Simulation summary

CaLa4Co2 (space group P-1) / DFT-r2SCAN / formation energy relative to the convex hull 108 meV atom⁻¹ / crystal binding energy relative to isolated atoms 3.84 eV per atom / density of states at the Fermi energy 0.79 per eV per atom / bare electronic specific heat coefficient γ 13.02 mJ/(mol K²) / theoretical density 5.14 g/cm³
Co2Ta2Ti5Zn (space group No. 127) / DFT-r2SCAN / formation energy relative to the convex hull 102 meV atom⁻¹ / crystal binding energy relative to isolated atoms 5.15 eV per atom / density of states at the Fermi energy 0.70 per eV per atom / bare electronic specific heat coefficient γ 16.6 mJ/(mol K²) / theoretical density 8.34 g/cm³ / SOC-corrected formation energy -0.123 eV per atom
AlHf2V3 (space group No. 166) / DFT-r2SCAN / formation energy relative to the convex hull 48 meV atom⁻¹ / crystal binding energy relative to isolated atoms 5.19 eV per atom / density of states at the Fermi energy 1.00 per eV per atom / bare electronic specific heat coefficient γ 14.16 mJ/(mol K²) / theoretical density 8.74 g/cm³ / SOC-corrected formation energy -0.140 eV per atom
KV5Se8 (space group Cm) / DFT-r2SCAN / vib. entropy (50 K) 49 J/(mol K) / vib. entropy (100 K) 162 J/(mol K) / vib. entropy (200 K) 351 J/(mol K) / vib. entropy (298 K) 479 J/(mol K) / vib. entropy (600 K) 715 J/(mol K) / vib. entropy (1000 K) 892 J/(mol K)